Calculated properties

1. IrB2(101) surface in I4/mmm: r2SCAN+rVV10 surface energy γ 1.38 J/m2